First-principles data

crystal & space group & theory & remark & result \\
\hline
Ge$_4$Ti$_4$VZr$_3$ & I$\bar{4}$2m & HSE12s+SOC & - & cell volume V (24 atoms) 420.8 Å³ \\
CaPt$_3$Zr$_2$ & P4/mmm & PET-OMat-S (machine-learned potential) & - & unit cell volume 122.3 Å³; number of atoms in the cell 6 \\
Y$_2$C (diyttrium carbide) & R$\bar{3}$m & HISS & - & unit-cell volume (hexagonal axes) 207.5 Å³; number of atoms in the cell 9 \\
MnSe$_2$Zn & R$\bar{3}$m & MACE-MPA-0 (machine-learned potential) & not the ground state & volume of the conventional unit cell (hexagonal axes, 12 atoms) 238.4 Å³; volume per atom 19.87 Å³ \\
Ruddlesden-Popper Ba$_2$O$_4$Zr & - & r2SCAN+rVV10 & - & unit cell volume (14 atoms) 235.1 Å³; volume per atom 16.79 Å³ \\
B$_2$CoO$_6$Sc & P2$_1$/c & r2SCAN+rVV10 & - & cell volume V (Z = 2) 176.2 Å³ \\
La2Y2PSbBi2 & P2/m & PET-OMAD-S (machine-learned potential) & - & volume of the conventional unit cell 243.1 Å³; number of formula units Z 1 \\
CoFe & Pm$\bar{3}$m & DFT-PBEsol & - & cell volume V (Z = 1) 21.89 Å³ \\